Simulation summary

Within r²SCAN, YCuZnP2 (P3m1) is found to have a m*_DOS (electrons) of 1.1 m_0, a Nc at room temperature of 2.9e+19 per cm³, an energy difference between the first and second conduction bands of 1.70 eV, a valence-band hole effective mass of 0.27 m_0, a mdh* of 0.51 m_0 and a valence-band effective DOS at room temperature of 9.1e+18 per cm³.
Within r²SCAN, GaAl2N3 (P63mc) (at 12 GPa) is found to have an a-axis length of 3.079 Å, a lattice constant c of 14.89 Å, a density ρ of 4.500 g/cm3, a ⟨dNN⟩ of 1.868 Å, a shortest Al–neighbor distance in the first coordination shell of 1.861 Å and a largest Al–ligand distance in the first coordination shell of 1.867 Å.
Within r²SCAN, La2Sc2Ga2O (I4/mmm) is found to have an absolute value of eQV_zz/h at the scandium nucleus of 8.47 MHz, a highest Sc NQR frequency of 1.78 MHz, an electric field gradient (EFG) Vzz at gallium nuclei of 0.34 ×10²¹ V/m², a Ga quadrupolar asymmetry parameter ηQ of 0.00, an absolute value of eQV_zz/h at the gallium nucleus of 1.40 MHz and a highest Ga NQR frequency of 0.699 MHz.
Fr2PbF4 (I4/mmm) was studied in r²SCAN, where its average Bader volume of Fr equals 41.9 Å^3, its average Bader volume of Pb equals 20.6 Å^3 and its average Bader volume of F equals 17.9 Å^3.
Within HSE06 + spin-orbit coupling, conduction-band electrons in copper cadmium germanium selenide (Pc) is found to have a maximum S²σ/τ at room temperature of 1.7 ×10¹⁰ W/(m K² s), a maximum S²σ/τ at 600 K of 8.1 ×10¹⁰ W/(m K² s) and a maximum S²σ/τ at 900 K of 19 ×10¹⁰ W/(m K² s).
Rb2Si4O9 (P63/m) was studied in r²SCAN, where its Rb-projected ⟨ωph⟩ equals 96 cm-1, its Si-projected ⟨ωph⟩ equals 573 cm-1 and its O-projected ⟨ωph⟩ equals 532 cm-1.
ZrTiPd (P4/nmm) was studied in HSE, where its softest optical mode frequency at q = 0 (negative if unstable) equals 81.20 cm-1.
Within GGA-PBEsol, a neutral Ta vacancy (V(Ta)) (next to 2 Mo, 2 Ta and 4 W) in Ta3W3Mo2 (Amm2) (32-atom cell) is found to have an electronic DOS in a window of about ±0.4 eV centered on the Fermi energy of 0.640 states/eV per atom.
Within HSE, La2WO6 (Pbca) is found to have a calculated band gap of 4.39 eV.
FeSn2Te2F2 (P-4m2) was studied in r²SCAN, where its density ρ equals 6.11 g/cm3.
Ba2IrZn (R3m) was studied in r2SCAN+rVV10, where its number of electrons in occupied 5p states per Ba atom equals 6.0, its Ba 5p-band center vs. EF (occupied states) equals -14.07 eV, its number of electrons in occupied 5d states per Ir atom equals 8.8, its Ir 5d-band center vs. EF (occupied states) equals -2.04 eV, its number of electrons in occupied 3d states per Zn atom equals 10 and its Zn 3d-band center vs. EF (occupied states) equals -7.28 eV.
Within r²SCAN, CuZrNS (R-3m) is found to have a valence-band Fröhlich constant of 0.977, a hole-polaron binding energy Eb of 51 meV, a hole polaron effective mass of 1.3 m_0 and a mean longitudinal optical phonon energy of 51 meV.